Calculations on Cu2Ga4S6IBr (P1, No. 1) (pressurized to 3 GPa) with PBEsol yield a theoretical direct band gap of 0.881 eV.
Calculations on amorphous Ca-doped SiO2 (18 cation % Ca) with r2SCAN (remark: a learned potential made the glass) yield a static dielectric constant of 5.371.
With HSE06, we obtain for TiSbS3 (Pnma) a max abs(m) in Ti atomic spheres of 0.74 μ_B.
With AK13, we obtain for CsHO (Cmc2_1, No. 36) (+3% (001) biaxial strain) a mean high-frequency relative permittivity of 2.457 and a polarization-averaged long-wavelength refractive index of 1.567.
Calculations on ordered ZnS0.25Se0.75 (P3m1, No. 156) (-1% (0001) biaxial strain) with HSE06 yield a volume of 22 Å³/atom.
Calculations on SrFeTeO6 (C2, No. 5) with r²SCAN+U yield a pressure derivative of the band gap of 6.8 meV/GPa, a theoretical bandgap volume deformation potential αV of -0.62 eV, a theoretical direct-gap volume deformation potential aV of -0.53 eV, a logarithmic volume derivative of the magnetic moment of 0.16 and a K of 91.9 GPa.
With r2SCAN, we obtain for Cr2Ni9Cu (P4/mmm, No. 123) a maximum ρλ over the transport axes of 20.0 ×10⁻¹⁶ Ω m² and a current spin polarisation P of -5 %.
With r²SCAN+U, we obtain for CsFeSiO4 (Pna2_1, No. 33) a largest local moment of 3.80 μ_B, a volume magnetization μ0M of 0.00 T and an energetic preference for ferromagnetism over the lowest-lying alternative ordering of -14 meV per magnetic atom.
Calculations on SrIrGa2 (Cmcm) with r2SCAN yield a real part of the dielectric function at 633 nm of -7.3 and a dielectric loss factor ε″ at 633 nm wavelength of 15.
With r²SCAN+rVV10 with HSE06 band edges, we obtain for the PtS(110)/CdTe(110) heterojunction a valence band step from CdTe to PtS of -0.17 eV and a conduction band step from CdTe to PtS of 0.11 eV.
Calculations on MnSn5Br12 (C2/m, No. 12) with r²SCAN+U+rVV10 shifted to the HSE06 gap yield a refractive index along c* at a wavelength of 589 nm of 2.35, a refractive index at 589 nm for light polarized along b of 2.45 and a refractive index n along [100] at λ = 589 nm of 2.45.
Calculations on TiMnCu4Ga2 (P4/mmm, No. 123) with r2SCAN yield a logarithmic volume derivative of the magnetic moment of 0.37 and a K of 138 GPa.
With r2SCAN, we obtain for MgHg2S3 (Imm2, No. 44) a lowest q = 0 optical phonon frequency ν_opt (minus sign if imaginary) of 25.45 cm⁻¹, an isotropic average of the lattice thermal conductivity tensor at 300 K of 1.290 W m⁻¹ K⁻¹ and an orientation-averaged phonon thermal conductivity at 300 K for isotopically pure material of 1.303 W m⁻¹ K⁻¹.
Calculations on BiO2 (P4_2/mnm, No. 136) with r2SCAN yield an unscreened plasma frequency of 3.65 eV, a vF,rms of 4.72 ×10⁵ m/s, a figure of merit ρ0λ of 17.9 ×10⁻¹⁶ Ω m², a min. plasma freq. of 3.61 eV, a Drude plasma energy (maximum over directions) of 3.67 eV and an electrical resistivity times electron mean free path (ρ·λ) for transport along the best axis of 17.2 ×10⁻¹⁶ Ω m².
Calculations on SrRh2SiGe (I4mm) with HISS (remark: without LO-TO splitting) yield an ω_max(Γ) of 357 cm⁻¹.
Calculations on MoAu3P2 (P2_1/m, No. 11) with r²SCAN+rVV10 yield a net magnetic moment μ of 0.0 μ_B/atom.